[PET-OMAD-S (machine-learned potential)] Sr2PbTiO6 (P4mm, No. 99), vanadium-on-titanium substitution, substitution level 1/4: substitution energy = 1.7 eV
[r2SCAN+rVV10] NbMoAl10 (R-3, No. 148), tantalum-on-molybdenum substitution (TaMo), substitution level 1/4: substitution energy = 0.3 eV
[rSCAN] FeIn2S4 (I41/amd, No. 141), silver-on-iron substitution (AgFe), substitution level 1/4 (remark: doubtful: it includes the strain energy of another functional's geometry): substitution energy = 0.2 eV
[DFT (LDA)] GaIn2P2As (P3m1, No. 156), cadmium-on-gallium substitution (CdGa), substitution level 1/4: substitution energy = 1.1 eV
[SevenNet-l3i5 (machine-learned potential)] LiCaP (P31m, No. 157), zinc-on-lithium substitution (ZnLi), substitution level 1/9: substitution energy = 0.6 eV
[DFT-PBE] BSb (F-43m), Si substituting for B, 1 in 16: substitution energy = 1.2 eV
[optB88-vdW] NbMoSe3Te (P3m1), As substituting for Se (site 1 of 3), 1 in 12 (remark: doubtful: the cells may differ in a second way, such as a distortion that only some of them made, so their differences needn't come from the stated change): substitution energy = 1.2 eV
[rev-vdW-DF2] Ti3Ta2Si3 (Ama2, No. 40), aluminum-on-silicon substitution (AlSi) (site 3 of 3), substitution level 1/12 (remark: doubtful: it includes the strain energy of another functional's geometry): substitution energy = 1.1 eV
[PET-OMAD-S (machine-learned potential)] Heusler LiAg2Sn, rhodium-on-silver substitution (RhAg), substitution level 1/16: substitution energy = -0.3 eV
[PBE+D3(BJ)] corundum-type In2O3 (R-3c, No. 167), germanium-on-indium substitution (GeIn), substitution level 1/12 (remark: doubtful: it includes the strain energy of another functional's geometry): substitution energy = 0.8 eV